Calculated properties

Compound  Space group  Method  Result
O4SeSr  Cmce  r2SCAN shifted to the HSE06 gap  long-wavelength refractive index 1.67; electronic dielectric constant 2.79; RI at 589 nm 1.69; long-wavelength birefringence 0.054; Δn at 589 nm 0.056; Abbe number V_d 59
AlMnO8W2  P-1  r2SCAN+U shifted to the HSE06 gap  long-wavelength refractive index 2.45; electronic dielectric constant 5.99; RI at 589 nm 2.66; long-wavelength birefringence 0.192; Δn at 589 nm 0.346; photon energy at which the direct absorption coefficient reaches 1 μm⁻¹ 1.33 eV